formula  space group  functional  molar heat capacity at constant volume at 50 K [J/(mol K)]  molar heat capacity at constant volume at 100 K [J/(mol K)]  molar heat capacity at constant volume at 200 K [J/(mol K)]  molar heat capacity at constant volume at 298 K [J/(mol K)]  molar heat capacity at constant volume at 600 K [J/(mol K)]  molar heat capacity at constant volume at 1000 K [J/(mol K)]
C$_{4}$H$_{8}$CuF$_{2}$N$_{2}$O$_{2}$  P2$_{1}$/c  r²SCAN+rVV10  49  101  162  209  312  378
ErBi$_{2}$O$_{4}$Br  P4/mmm  r²SCAN  52.8  96.8  147.2  170.4  191.2  196.8
SnW2O8  P2/c  r²SCAN  30  78  153  196  248  264
Ga$_{2}$AlSb$_{3}$  I$\bar{4}$m2  r²SCAN+rVV10  51.6  95.4  130.2  139.8  147.0  148.8